DFT results

| compound | space group | functional | result |
|---|---|---|---|
| Ta4V2Si5 | Ibam | DFT-r2SCAN | closest V–Si contact distance 2.47 Å; nearest-neighbour spacing d(Si–Si) 2.48 Å; closest Ta–Si contact distance 2.50 Å |
| Fr2SiS3 | C2/m | r2SCAN+rVV10 | closest Si–S contact distance 2.07 Å; closest Fr–S contact distance 3.51 Å |